Simulation summary

SevenNet-l3i5 (machine-learned potential) predicts that Na2InGaTe4 (Amm2) has an energy relative to the I-42m order of 3.740 meV/atom.